Within r²SCAN, Na2PdH6 (Fm-3m, cubic) (+3% strain along [001], no Poisson relaxation) is found to have a lowest zone-centre optic mode frequency (negative when imaginary) of 130.4 cm⁻¹, an average ε∞ of 3.240, an orientationally averaged refractive index in the long-wavelength limit of 1.800 and a birefringence Δn (ne − no) of -0.001. Within MACE-MPA-0 (machine-learned potential), MnO (P63mc) (remark: not the ground state) is found to have a lowest zone-centre optic mode frequency (negative when imaginary) of 61.94 cm⁻¹. Within r²SCAN, VNi5 (C2/m, monoclinic) is found to have a lowest zone-centre optic mode frequency (negative when imaginary) of 181.1 cm⁻¹. Ca2CuN2 (C2/m, monoclinic) was studied in PBEsol, where its lowest zone-centre optic mode frequency (negative when imaginary) equals 116.3 cm⁻¹. Ca2Ni (Pnma, orthorhombic) was studied in PBEsol, where its lowest zone-centre optic mode frequency (negative when imaginary) equals 22.37 cm⁻¹. Within r²SCAN, CuGaSeTe (I212121) (+2.4% biaxial strain in the (100) plane, other dimensions held) is found to have a lowest zone-centre optic mode frequency (negative when imaginary) of 62.17 cm⁻¹. Within r²SCAN, InAlN2 (P3m1) (at 2 GPa) is found to have a lowest zone-centre optic mode frequency (negative when imaginary) of 150.2 cm⁻¹, a lattice thermal conductivity (κxx + κyy + κzz)/3 at room temperature of 96.24 W/(m K), a κL (⊥ c, 300 K) of 104.6 W/(m K), a phonon thermal conductivity along the c-axis at room temperature of 79.52 W/(m K) and a Tr(κL)/3 at room temperature with zero isotopic mass variance of 97.36 W/(m K). HfTaWMo (Pmmm) was studied in PET-MAD-S 1.6 (machine-learned potential), where its lowest zone-centre optic mode frequency (negative when imaginary) equals 105.3 cm⁻¹. Within r²SCAN, AlB2P3 (P3m1, trigonal) (uniaxial [0001] strain of +0.75%) is found to have a lowest zone-centre optic mode frequency (negative when imaginary) of 125.9 cm⁻¹. LiAsF6 (Fm-3m) was studied in PET-MAD-S 1.6 (machine-learned potential), where its lowest zone-centre optic mode frequency (negative when imaginary) equals -72.77 cm⁻¹. Sc2MnNiAu8 (I4/mmm) was studied in PET-OMat-S (machine-learned potential), where its lowest zone-centre optic mode frequency (negative when imaginary) equals 31.72 cm⁻¹. YPt5As (P4/mmm) was studied in PBEsol, where its lowest zone-centre optic mode frequency (negative when imaginary) equals 81.26 cm⁻¹, its ρab (phonon-limited, 300 K) equals 22.47 uOhm cm, its phonon-limited resistivity along the c axis at room temperature equals 16.59 uOhm cm, its λ equals 0.194 and its conduction-electron mean free path at room temperature equals 25.84 nm. ScPt5S (P4/mmm) was studied in PBEsol, where its lowest zone-centre optic mode frequency (negative when imaginary) equals 73.77 cm⁻¹, its ρab (phonon-limited, 300 K) equals 40.26 uOhm cm, its phonon-limited resistivity along the c axis at room temperature equals 37.23 uOhm cm, its λ equals 0.464 and its conduction-electron mean free path at room temperature equals 5.529 nm. SnS2 (R-3m, rhombohedral) ((0001)-plane biaxial strain: +1.6%, cell clamped out of plane) was studied in r²SCAN+D3(BJ), where its lowest zone-centre optic mode frequency (negative when imaginary) equals 21.85 cm⁻¹. Within PET-OMat-S+D3(BJ) (machine-learned potential), ordered In0.5Ga0.5Se (P3m1, trigonal) (applied [11-20]–[0001] shear of +3%) is found to have a lowest zone-centre optic mode frequency (negative when imaginary) of 17.12 cm⁻¹. Within rVV10, W2SnS3Se3 (Cm, monoclinic) (+1.6% isotropic strain within the (001) plane) is found to have a lowest zone-centre optic mode frequency (negative when imaginary) of 36.37 cm⁻¹. Within PBEsol, Sc2GeMoO8 (I-4) is found to have a lowest zone-centre optic mode frequency (negative when imaginary) of 121.9 cm⁻¹, an average ε∞ of 5.690, an orientationally averaged refractive index in the long-wavelength limit of 2.385 and a birefringence Δn (ne − no) of -0.149. Within PBEsol+D3, K5H4F (Immm, orthorhombic) is found to have a lowest zone-centre optic mode frequency (negative when imaginary) of 74.78 cm⁻¹. Fe2Co4Pd (R3m, rhombohedral) was studied in MACE-MPA-0 (machine-learned potential), where its lowest zone-centre optic mode frequency (negative when imaginary) equals 52.13 cm⁻¹. Within PBEsol, KNaSe (P4/nmm, tetragonal) is found to have a lowest zone-centre optic mode frequency (negative when imaginary) of 80.20 cm⁻¹, an average ε∞ of 3.971, an orientationally averaged refractive index in the long-wavelength limit of 1.993 and a birefringence Δn (ne − no) of -0.013. Within r²SCAN, La5YO9 (P31m) is found to have a lowest zone-centre optic mode frequency (negative when imaginary) of 67.82 cm⁻¹. Within r²SCAN, CaNi3 (R-3m) is found to have a lowest zone-centre optic mode frequency (negative when imaginary) of 92.59 cm⁻¹. La3Ge (I4/mmm, tetragonal) was studied in PET-OMAD-S (machine-learned potential), where its lowest zone-centre optic mode frequency (negative when imaginary) equals 36.78 cm⁻¹. Within PBEsol, MnRh (Pmma, orthorhombic) (remark: not the ground state; doubtful) is found to have a lowest zone-centre optic mode frequency (negative when imaginary) of 130.7 cm⁻¹.